First-principles data

Calculations on Ba3HfV2O9 (C2) (for T = 600 K) with r²SCAN+U yield a lattice thermal conductivity of 2.8 W/m-K, a κ_L (isotopically pure) of 2.8 W/m-K, a κ_L at 100 nm grain size of 2.3 W/m-K, a lattice contribution to the thermal diffusivity of 0.93 mm²/s, a C_V per unit volume of 2.96 MJ/(m³ K) and a heat-capacity-weighted anharmonic phonon linewidth as a percentage of frequency of 5.0. Calculations on BaCaMgP2 (Cmc21) (for T = 300 K) with r²SCAN+rVV10 yield a lattice thermal conductivity κ_L in the a direction of 3.9 W/m-K, a phonon thermal conductivity along b of 2.2 W/m-K and a κ_lat (c axis) of 2.7 W/m-K. Calculations on LiBa2ReN4 (P21/m) (for T = 600 K) with DFT-r2SCAN yield a lattice thermal conductivity of 1.6 W/m-K, a κ_L (isotopically pure) of 1.6 W/m-K, a κ_L at 100 nm grain size of 1.4 W/m-K, a lattice contribution to the thermal diffusivity of 0.73 mm²/s, a C_V per unit volume of 2.21 MJ/(m³ K) and a heat-capacity-weighted anharmonic phonon linewidth as a percentage of frequency of 4.1. With DFT-r2SCAN, we obtain for Na3MoO3F3 (R3) (for T = 300 K) a lattice thermal conductivity of 2.1 W/m-K, a κ_L (isotopically pure) of 2.1 W/m-K, a κ_L at 100 nm grain size of 1.7 W/m-K, a lattice contribution to the thermal diffusivity of 0.81 mm²/s, a C_V per unit volume of 2.58 MJ/(m³ K) and a heat-capacity-weighted anharmonic phonon linewidth as a percentage of frequency of 4.3. Calculations on Sr8RhSi2O14 (C2) (for T = 300 K) with DFT-r2SCAN yield a lattice thermal conductivity of 0.98 W/m-K, a κ_L (isotopically pure) of 0.99 W/m-K, a κ_L at 100 nm grain size of 0.93 W/m-K, a lattice contribution to the thermal diffusivity of 0.44 mm²/s, a C_V per unit volume of 2.26 MJ/(m³ K) and a heat-capacity-weighted anharmonic phonon linewidth as a percentage of frequency of 6.1. With r²SCAN+rVV10, we obtain for SrYAgTe2S (Cmcm) (for T = 600 K) a lattice thermal conductivity of 0.89 W/m-K, a κ_L (isotopically pure) of 0.89 W/m-K, a κ_L at 100 nm grain size of 0.74 W/m-K, a lattice contribution to the thermal diffusivity of 0.60 mm²/s, a C_V per unit volume of 1.49 MJ/(m³ K) and a heat-capacity-weighted anharmonic phonon linewidth as a percentage of frequency of 6.4. With DFT-r2SCAN, we obtain for Gd2CF2 (P-3m1) (at 300 K) a lattice thermal conductivity of 5.9 W/m-K, a κ_L (isotopically pure) of 6.0 W/m-K, a κ_L at 100 nm grain size of 4.2 W/m-K, a lattice contribution to the thermal diffusivity of 2.5 mm²/s, a C_V per unit volume of 2.35 MJ/(m³ K) and a heat-capacity-weighted anharmonic phonon linewidth as a percentage of frequency of 2.7. With DFT-r2SCAN, we obtain for Cu2Ga2Se3S (C2) (for T = 600 K) a lattice thermal conductivity κ_L in the a direction of 3.3 W/m-K, a phonon thermal conductivity along b of 3.1 W/m-K and a κ_lat (c axis) of 3.0 W/m-K.